Calculated properties

crystal & symmetry & method & result \\
\hline
V5Os & Cmmm & r2SCAN & cell volume V 158.7 Å³; number of formula units Z 2 \\
Cl$_5$Sb & P6$_3$/mmc & rev-vdW-DF2 & cell volume V 374.4 Å³; number of formula units Z 2 \\
AuNdPb & P6$_3$/mmc & SevenNet-0 (machine-learned potential) & cell volume V (6 atoms) 155.1 Å³; volume per atom 25.85 Å³ \\
In2Al2AsSb3 & R3m & MACE-MPA-0 (machine-learned potential) & cell volume V (hexagonal axes, 24 atoms) 744.9 Å³; volume per atom 31.04 Å³ \\
Cr$_3$InO$_6$ & R3 & PBE+U & cell volume V (hexagonal axes, 30 atoms) 329.1 Å³; volume per atom 10.97 Å³ \\
S$_{28}$Ti$_9$Zr$_5$ & P2/m & r2SCAN+rVV10 & cell volume V (Z = 1) 863.9 Å³; volume per atom 20.57 Å³ \\
PtYb$_2$ & Pnma & r2SCAN & cell volume V 292.4 Å³; number of atoms in the cell 12 \\
Bi$_2$I$_2$SSb$_2$ & C2/m & r2SCAN+D4 & cell volume V 502.5 Å³; number of formula units Z 2 \\